First-principles data

According to G0W0 from r²SCAN, Na2WO4 in Fd-3m has a minimum direct gap from r²SCAN-based G₀W₀ of 7.87 eV and a smallest vertical gap minus band gap by single-shot GW on r2SCAN orbitals of 0.00 eV.

According to G0W0 from r²SCAN, Ra8Sb4O17 in #8 has a minimum direct gap from r²SCAN-based G₀W₀ of 4.11 eV and a smallest vertical gap minus band gap by single-shot GW on r2SCAN orbitals of 0.35 eV.

At the G0W0 from r²SCAN level, Na4TiO4 in P-1 (start: r²SCAN) shows a minimum direct gap from r²SCAN-based G₀W₀ of 6.07 eV and a smallest vertical gap minus band gap by single-shot GW on r2SCAN orbitals of 0.06 eV.

According to G0W0 from r²SCAN, NaScTe2 in #166 (start: r²SCAN) has a minimum direct gap from r²SCAN-based G₀W₀ of 2.63 eV and a smallest vertical gap minus band gap by single-shot GW on r2SCAN orbitals of 0.62 eV.

According to G0W0 from r²SCAN, alpha-As2Se3 (start: r²SCAN) has a minimum direct gap from r²SCAN-based G₀W₀ of 2.70 eV and a smallest vertical gap minus band gap by single-shot GW on r2SCAN orbitals of 0.21 eV. Experiment gives As2Se3 (phase not stated) a smallest direct gap of 2.0 eV (single crystal, 300 K, optical absorption).

According to G0W0 from r²SCAN, Al2SbAs in Pmn21 (start: r²SCAN) has a minimum direct gap from r²SCAN-based G₀W₀ of 1.67 eV and a smallest vertical gap minus band gap by single-shot GW on r2SCAN orbitals of 0.00 eV.

At the G0W0 from r²SCAN level, Cs9SrW5TcO24 in #1 (start: r²SCAN) shows a minimum direct gap from r²SCAN-based G₀W₀ of 6.10 eV and a smallest vertical gap minus band gap by single-shot GW on r2SCAN orbitals of 0.00 eV.